First-principles data

r2SCAN meta-GGA gives monoclinic CaN6Sc2Zr3 in C2/m, #12 an unscreened Drude plasma energy of 5.05 eV, a smallest eigenvalue of the unscreened plasma frequency tensor of 4.84 eV, an energy of the lowest-lying plasmon of 1.96 eV, a width of the transparent region above the plasmon frequency of 0.74 eV, a solar-weighted absorptance of an optically thick sample of 45 % and a visible light transmittance of a 10 nm film of 92 %.

r²SCAN+rVV10 predicts that tetragonal PoSe4Sr5 in I4/m, #87 has a me* in the ab plane of 0.42 m_0 and an electron effective mass along c of 0.34 m_0.